{"formula": "orthorhombic Fr₂PdSe₂", "sg": "Immm", "xc": "r2SCAN+rVV10", "energy above hull (E_hull) [meV per atom]": 0.0, "ρ [g/cm^3]": 7.14, "formation energy with SOC [eV per atom]": -1.017}